Calculated properties

Within r2SCAN meta-GGA, F4PbPt (I4/mcm) is found to have a G of 14 GPa and a Young's modulus E of 38 GPa.
CuO3Ti (P4/nmm) was studied in r²SCAN+rVV10, where its G equals 71 GPa and its Young's modulus E equals 181 GPa.
BaHgPb (P3m1) was studied in r2SCAN meta-GGA, where its G equals 16 GPa and its Young's modulus E equals 41 GPa.
Within DFT (PBE), Nb3Sn2V3 (R32) is found to have a G of 23 GPa and a Young's modulus E of 65 GPa.
O3Tl2 (Pbcn) was studied in r2SCAN meta-GGA, where its G equals 39 GPa and its Young's modulus E equals 107 GPa.
Within r²SCAN+rVV10, B2O6U (C2/c) is found to have a G of 36 GPa and a Young's modulus E of 89 GPa.
Within r2SCAN meta-GGA, SrAg2 (P6/mmm) is found to have a G of 17 GPa and a Young's modulus E of 45 GPa.
Within r2SCAN meta-GGA, Al4C9Nb4Zr2 (R-3m) is found to have a G of 165 GPa and a Young's modulus E of 401 GPa.
BeRu2W (Fm-3m) was studied in r2SCAN meta-GGA, where its G equals 135 GPa and its Young's modulus E equals 350 GPa.
EuMg2Sb2 (P-3m1) was studied in r2SCAN meta-GGA, where its G equals 30 GPa and its Young's modulus E equals 73 GPa.
MnSiB (Pmn21) was studied in DFT (PBE), where its G equals 76 GPa and its Young's modulus E equals 201 GPa.